With r²SCAN, we obtain for LaNiPdSnSb in P4/nmm a R at λ = 450 nm of 39 %, a R at λ = 550 nm of 45 %, a R at λ = 633 nm of 43 % and a R at λ = 650 nm of 44 %.
Calculations on LaMg3Rh8 in R3m with r²SCAN yield a mean Bader effective charge Q<sub>B</sub> of La of 1.45 e, a mean Bader effective charge Q<sub>B</sub> of Mg of 1.61 e and a mean Bader effective charge Q<sub>B</sub> of Rh of -0.79 e.
Calculations on trigonal La<sub>6</sub>MgSn<sub>2</sub>S<sub>14</sub> in P3 with r²SCAN (remark: signs depend on the cell's orientation) yield a piezoelectric strain constant d11 of 0.1 pC/N, a piezoelectric strain constant d14 of 0.3 pC/N, a piezoelectric strain constant d15 of 2.8 pC/N, a piezoelectric strain constant d22 of -0.6 pC/N, a piezoelectric strain constant d31 of 18.2 pC/N and a piezoelectric strain constant d33 of -42.9 pC/N.
Calculations on cubic MgCuAgAl in F-43m with r²SCAN yield a Cu 3d partial density of states at the Fermi level per eV per Cu atom of 0.054, an Ag 4d partial density of states at the Fermi level per eV per Ag atom of 0.038 and an Al 3p partial density of states at the Fermi level per eV per Al atom of 0.40.
Calculations on rhombohedral LaAgO<sub>2</sub> in R-3m with r2SCANh (remark: without LO-TO splitting) yield a maximum zone-center phonon frequency (no LO-TO splitting) of 580 cm-1.
With rev-vdW-DF2, we obtain for trigonal Zr<sub>2</sub>NbSe<sub>3</sub>Te<sub>3</sub> in P3m1 a DOS within ~0.2 eV of E<sub>F</sub> of 0.511 states/eV per atom.
With HSE06, we obtain for the complex formed by boron at the gallium position and indium at the gallium position in GaAs a binding energy E<sub>b</sub> (Fermi level at the valence band maximum, positive = bound) of 0.05 eV, a binding energy E<sub>b</sub> (Fermi level in the middle of the gap, positive = bound) of 0.05 eV, a binding energy E<sub>b</sub> (Fermi level at the conduction band minimum, positive = bound) of 0.05 eV and a binding energy E<sub>b</sub> (neutral pair from neutral constituents, positive = bound) of 0.05 eV.
Calculations on trigonal RbSrSbCl<sub>6</sub> in P312 with r2SCAN+rVV10 yield a m<sub>e</sub>* (DOS) of 1.9 m_e, an effective density of states in the conduction band at 300 K of 6.8e+19 per cm³, an energy of the next conduction band above the lowest one of 0.22 eV, a hole mass of 8.8 m_e, an effective hole mass for density of states calculations of 8.8 m_e and an effective density of states for holes at T = 300 K of 6.6e+20 per cm³.
Calculations on a neutral V vacancy (site 1 of 2) in RbVSe2 in Fddd (32-atom cell) with PBEsol yield a DOS within ~0.4 eV of E<sub>F</sub> of 0.429 states/eV per atom, an electron spin polarization in an energy window around E<sub>F</sub> of -18.40 %, a net magnetic moment of the simulation cell (spin only) of 2.975 μ_B and a largest atomic spin magnetic moment of 0.745 μ_B.
With r2SCAN + SOC, we obtain for hexagonal Ti<sub>2</sub>MnFe<sub>3</sub> in P6<sub>3</sub>/mmc a magneto-crystalline anisotropy energy density K<sub>MCA</sub> of 0.78 MJ/m³, a MAE of 0.098 meV per magnetic atom, a magnetic anisotropy field H<sub>K</sub> of 1.9 T, a κ (magnetic hardness) of 0.99, a theoretical maximum energy product of 199 kJ/m³ and a spin contribution to the magnetization of 1.00 T.
Calculations on cubic ordered InAs<sub>0.25</sub>P<sub>0.75</sub> in Pm-3m (uniaxial strain ∥ [110]: -2%) with OFR2 yield a volume of 20.9 A^3/atom.
Calculations on Na2MgO2 in P21/c with r²SCAN yield an effective mass of electrons of 0.40 m_e.
With r2SCAN+rVV10, we obtain for non-crystalline As<sub>21</sub>Se<sub>79</sub> (remark: a learned potential made the glass; this method failed its lab check; its conductivities tend to be low) a harmonic Allen-Feldman heat conductivity at 300 K of 0.134 W/(m K) and an α(300 K) of 0.104 mm²/s.
With r²SCAN, we obtain for monoclinic Zr<sub>2</sub>Pt<sub>2</sub>Ga in C2/c an electric field gradient V<sub>zz</sub> at Zr of 3.24 ×10²¹ V/m², a η<sub>Q</sub>(Zr) of 0.41, a size of the Zr NMR quadrupolar coupling C<sub>Q</sub> of 13.8 MHz, a highest zero-field quadrupole resonance frequency of the Zr nuclei of 4.01 MHz, an electric field gradient V<sub>zz</sub> at Ga of -2.00 ×10²¹ V/m² and a η<sub>Q</sub>(Ga) of 0.46.
With r²SCAN, we obtain for Na2AgAsS4 in I-4 a volume of 23.2 A^3/atom.
Calculations on Li3Mn2US6 in C2/m with r²SCAN yield an effective mass of holes at 18° to the c-axis of 0.95 m_e, a hole effective mass along the b axis of 1.6 m_e and a m<sub>h</sub>* (18° from a*) of 2.0 m_e.
Calculations on hexagonal ScIrAs in P-62m with r²SCAN yield a mean Bader effective charge Q<sub>B</sub> of Sc of 1.59 e, a mean Bader effective charge Q<sub>B</sub> of Ir of -0.88 e and a mean Bader effective charge Q<sub>B</sub> of As of -0.70 e.
With r2SCAN+U+rVV10, we obtain for cubic K<sub>6</sub>NiCl<sub>8</sub> in Fm-3m a ΔH<sub>f</sub> of -1.97 eV atom⁻¹.
Calculations on Rb2Pd2Hg in R-3m with r2SCAN+rVV10 yield a R at λ = 450 nm of 33 %, a R at λ = 550 nm of 38 %, a R at λ = 633 nm of 39 % and a R at λ = 650 nm of 40 %.
Calculations on cubic perovskite RbGeI<sub>3</sub>(100) on orthorhombic Sb<sub>2</sub>S<sub>3</sub>(100) with r2SCAN+rVV10 yield an interface separation energy of 0.24 J m⁻², a shortest film–substrate distance of 2.56 Å and an interfacial dipole energy of 0.66 eV.
With r²SCAN, we obtain for La2Au4InSn3 in P-4m2 an ε<sub>2</sub> at 3 eV excluding the intraband (Drude) term of 13 and an ε<sub>2</sub> at 5 eV excluding the intraband (Drude) term of 6.8.
With r²SCAN, we obtain for tetragonal ordered NiGa<sub>0.2</sub>Al<sub>0.8</sub> in P4/mmm a ρλ along the worst axis of 8.58 ×10⁻¹⁶ Ω m².
With r²SCAN, we obtain for Pb2YNbO6 in C2/m a crystal density of 7.987 g/cm³, an avg. NN distance r<sub>NN</sub> of 2.132 Å, an a-axis length of 10.03 Å, a b lattice parameter of 5.861 Å, a cell length c of 5.972 Å and a conventional unit-cell parameter β of 125.0 degrees.
With r²SCAN, we obtain for Ti6SnN in R-3m a Fermi-level density of states g(E<sub>F</sub>) in the presence of SOC of 0.46 per eV per atom.